At the r2SCAN+rVV10 level, PbGaF<sub>7</sub> [P2<sub>1</sub>] shows a mass per unit volume of 6.16 g cm⁻³, a signed distance to the hull of all other phases (positive above) of 30 meV per atom and a cohesive energy of the solid of 3.82 eV/atom.
According to r2SCAN+rVV10, C<sub>8</sub>H<sub>12</sub>O<sub>2</sub> [P2<sub>1</sub>/c] has an energy above the ground-state hull of 167 meV per atom, a cohesive energy of the solid of 4.58 eV/atom and a mass per unit volume of 1.44 g cm⁻³.
At the r2SCAN+rVV10 with HSE06 band edges level, cubic CaS(100)/tetragonal SrS<sub>2</sub>(001), lattice match 2 shows a valence band offset ΔE<sub>v</sub> (positive if lower in the substrate) of 0.201 eV and a conduction band offset ΔE<sub>c</sub> (positive if lower in the substrate) of 1.22 eV.
At the PBEsol level, CaSO3 [P21/c] (remark: doubtful) shows a harmonic mean of the directional hole effective masses of 3.526 m₀.